At the r2SCAN+rVV10 level, rhombohedral ordered Mg0.2Cd0.8Se (space group R3m) shows a volume of the conventional unit cell (hexagonal axes, 30 atoms) of 837.3 Å³.

At the r2SCAN+rVV10 level, BaBi2O6 (space group P-31m) shows a volume of the conventional unit cell (Z = 1) of 155.3 Å³.

At the HSE level, orthorhombic Mg2CdHg2Te5 (space group F222) shows a volume of the conventional unit cell of 1388 Å³ and a number of formula units Z of 4.

According to r²SCAN, rhombohedral In2GaAlS6 (space group R3) has a volume of the conventional unit cell (hexagonal axes) of 597.7 Å³ and a number of formula units Z of 3.

According to r2SCAN+rVV10, monoclinic Ba6AgO2 (space group C2/c) has a volume of the conventional unit cell (Z = 4) of 1608 Å³ and a volume per atom of 44.68 Å³.

According to GGA-PBEsol, rhombohedral V2Mn3CoGe2 (space group R3m) has a volume of the conventional unit cell (hexagonal axes, 24 atoms) of 273.3 Å³ and a volume per atom of 11.39 Å³.

According to r²SCAN, rhombohedral Cs2AgPu3O12 (space group R-3m) has a volume of the conventional unit cell (hexagonal axes) of 977.9 Å³ and a number of atoms in the cell of 54.

At the GGA-PBEsol level, tetragonal TaAu4 (space group I4/m) shows a volume of the conventional unit cell of 169.1 Å³ and a number of formula units Z of 2.

At the PBE+D3(BJ) level, InSe (space group F-43m) shows a volume of the conventional unit cell (8 atoms) of 275.4 Å³.

At the r2SCAN+U level, triclinic Ni2MoO6 (space group P1) shows a volume of the conventional unit cell (45 atoms) of 555.8 Å³ and a volume per atom of 12.35 Å³.

According to SevenNet-0 (machine-learned potential), orthorhombic RuFeNi4 (space group Pmmm) has a volume of the conventional unit cell of 69.50 Å³, a number of formula units Z of 1 and a volume per atom of 11.58 Å³.

According to WC, tetragonal Cs2AgSbI6 (space group P4/mmm) has a volume of the conventional unit cell of 428.3 Å³ and a number of atoms in the cell of 10.